| crystal | symmetry | method | result |
|---|---|---|---|
| trigonal GaGe2SbTe5 | P3m1, trigonal | rVV10 | volume of the unit cell 269.5 Å³; number of formula units Z 1; volume per atom 29.94 Å³ |
| CrCo3P4 | Pm | r2SCAN | volume of the unit cell (8 atoms) 91.92 Å³ |
| orthorhombic Ta-Au compound TaAu | Pmmn, orthorhombic | PBEsol | volume of the unit cell (Z = 2) 68.77 Å³ |
| hexagonal Y-Ir-Ni-Al compound Y3IrNi2Al3 | P-62m, hexagonal | r2SCAN | volume of the unit cell 167.3 Å³; number of atoms in the cell 9 |